First-principles data

r²SCAN run on SrAu6Ga2 [C2/m] finished: mean Bader basin volume (Sr) = 18.3 Å³, mean Bader basin volume (Au) = 23.1 Å³, mean Bader basin volume (Ga) = 14.7 Å³